Simulation summary

Ag₂ZnNiF₆ (No. 2); r²SCAN+U and HSE06; frequency of the strongest IR mode: 188 cm^-1; integrated intensity of the strongest infrared absorption band: 304 km/mol; IR intensity summed over all modes: 2064 km/mol; highest polar longitudinal optical phonon frequency: 503 cm^-1
KHS2O7 (P21/c); r²SCAN; frequency of the strongest IR mode: 2729 cm^-1; integrated intensity of the strongest infrared absorption band: 3320 km/mol; IR intensity summed over all modes: 8524 km/mol; highest polar longitudinal optical phonon frequency: 2822 cm^-1
Ca₆NbO₈ (No. 225); PBEsol+U; frequency of the strongest IR mode: 292 cm^-1; integrated intensity of the strongest infrared absorption band: 5873 km/mol; IR intensity summed over all modes: 10887 km/mol; highest polar longitudinal optical phonon frequency: 583 cm^-1
half-Heusler LiMgAs; r²SCAN; frequency of the strongest IR mode: 250 cm^-1; integrated intensity of the strongest infrared absorption band: 909 km/mol; IR intensity summed over all modes: 1017 km/mol; highest polar longitudinal optical phonon frequency: 347 cm^-1
MgZnGeO₄ (No. 91); r²SCAN; frequency of the strongest IR mode: 469 cm^-1; integrated intensity of the strongest infrared absorption band: 1338 km/mol; IR intensity summed over all modes: 4339 km/mol; highest polar longitudinal optical phonon frequency: 738 cm^-1
Mg₂ZnMoN₄ (No. 121); r²SCAN; frequency of the strongest IR mode: 690 cm^-1; integrated intensity of the strongest infrared absorption band: 4453 km/mol; IR intensity summed over all modes: 8846 km/mol; highest polar longitudinal optical phonon frequency: 835 cm^-1
La₂MnVO₆ (No. 14); r²SCAN+U and HSE06; frequency of the strongest IR mode: 365 cm^-1; integrated intensity of the strongest infrared absorption band: 1311 km/mol; IR intensity summed over all modes: 12492 km/mol; highest polar longitudinal optical phonon frequency: 673 cm^-1
Sr₃ZnCoO₆ (No. 15); r²SCAN+U and PBEsol+U; frequency of the strongest IR mode: 258 cm^-1; integrated intensity of the strongest infrared absorption band: 1218 km/mol; IR intensity summed over all modes: 6893 km/mol; highest polar longitudinal optical phonon frequency: 609 cm^-1
betaII-lithium manganese orthosilicate; r²SCAN+U and HSE06; frequency of the strongest IR mode: 882 cm^-1; integrated intensity of the strongest infrared absorption band: 876 km/mol; IR intensity summed over all modes: 4485 km/mol; highest polar longitudinal optical phonon frequency: 1002 cm^-1
Ba₂Zr₇O₁₆ (No. 148); r²SCAN; frequency of the strongest IR mode: 294 cm^-1; integrated intensity of the strongest infrared absorption band: 8293 km/mol; IR intensity summed over all modes: 30475 km/mol; highest polar longitudinal optical phonon frequency: 713 cm^-1
rhodium tribromide (RhBr₃) (No. 12); r²SCAN+rVV10 and r²SCAN; frequency of the strongest IR mode: 249 cm^-1; integrated intensity of the strongest infrared absorption band: 55.5 km/mol; IR intensity summed over all modes: 134 km/mol; highest polar longitudinal optical phonon frequency: 259 cm^-1
MgHgZn₂Se₄ (No. 121); r²SCAN+rVV10 and r²SCAN; frequency of the strongest IR mode: 282 cm^-1; integrated intensity of the strongest infrared absorption band: 422 km/mol; IR intensity summed over all modes: 1642 km/mol; highest polar longitudinal optical phonon frequency: 329 cm^-1
AgTeO2(NO3) (Pbcn); r²SCAN; frequency of the strongest IR mode: 1345 cm^-1; integrated intensity of the strongest infrared absorption band: 1451 km/mol; IR intensity summed over all modes: 5243 km/mol; highest polar longitudinal optical phonon frequency: 1412 cm^-1
CaFeOSe (No. 62); r²SCAN and HSE06; frequency of the strongest IR mode: 562 cm^-1; integrated intensity of the strongest infrared absorption band: 454 km/mol; IR intensity summed over all modes: 1801 km/mol; highest polar longitudinal optical phonon frequency: 628 cm^-1
Ba₂Ca₂P₂O (No. 139); r²SCAN+rVV10 and r²SCAN; frequency of the strongest IR mode: 169 cm^-1; integrated intensity of the strongest infrared absorption band: 2251 km/mol; IR intensity summed over all modes: 4990 km/mol; highest polar longitudinal optical phonon frequency: 411 cm^-1
Ag2Zn3F8 (C2/m); r²SCAN; frequency of the strongest IR mode: 318 cm^-1; integrated intensity of the strongest infrared absorption band: 554 km/mol; IR intensity summed over all modes: 2553 km/mol; highest polar longitudinal optical phonon frequency: 455 cm^-1